Calculated properties

crystal & functional & interface energy [J/m²] \\
\hline
Ni3B on 6H-SiC(000-1) & r2SCAN meta-GGA & 1.38 \\
ReSi on Si(110) & r2SCAN meta-GGA & 1.27 \\
RuZn3 on ZnO(000-1) & r2SCAN meta-GGA & 1.40 \\
MoSi2 on InAs(001) & r2SCAN meta-GGA & 1.99 \\
diamond(111) with a PdSn overlayer & r2SCAN meta-GGA & 4.14 \\
β-Ga$_{2}$O$_{3}$(010) with a VNi$_{2}$ overlayer & r2SCAN meta-GGA & 1.57 \\
gallium nitride (0001) with a rhodium ditelluride overlayer & r2SCAN meta-GGA & 1.27 \\
beryllium telluride (110) with a PtPb$_{4}$ overlayer & r2SCAN meta-GGA & 0.54 \\
InGaP$_{2}$(001) with a nickel monosilicide overlayer & r2SCAN meta-GGA & 1.15 \\
silicon(110) with a trichromium silicide overlayer, with interfacial Zn & r2SCAN meta-GGA & 1.60 \\
4H-SiC(0001) with a TiNi$_{2}$Ga overlayer & r2SCAN meta-GGA & 1.80 \\
O-terminated diamond(100) with a LaIr$_{5}$ overlayer & r2SCAN meta-GGA & -1.69 \\
6H-SiC(000$\bar{1}$) with a titanium phosphide overlayer & r2SCAN meta-GGA & 2.27 \\
3C-SiC(110) with a Zr$_{3}$In overlayer & r2SCAN meta-GGA & 1.22 \\
VB2 on ZnO(10-10) & r2SCAN meta-GGA & 2.13 \\
gallium arsenide (110) with a La$_{3}$In overlayer & r2SCAN meta-GGA & -2.16 \\